Calculated properties

Q: What does Boltzmann equation in r2SCAN+rVV10, with Ag's mass set to 63.5 give for AgTe4Y5 [I4/m] (temperature: 300, mass of: Ag, mass: 63.5)?
A: The mean width of the phonons, as a share of their frequency, at 300 K by the Boltzmann equation in r2SCAN, with one element's mass changed is 0.95 %, the share of the lattice thermal conductivity that is tunnelling between modes at 300 K by the Boltzmann equation in r2SCAN, with one element's mass changed is 2.69 %, the share of the heat-carrying phonons' scattering that is by four-phonon collisions at 300 K by the Boltzmann equation in r2SCAN, with one element's mass changed is 13.4 % and the free path beyond which half of the heat is carried at 300 K by the Boltzmann equation in r2SCAN, with one element's mass changed is 30.9 nm.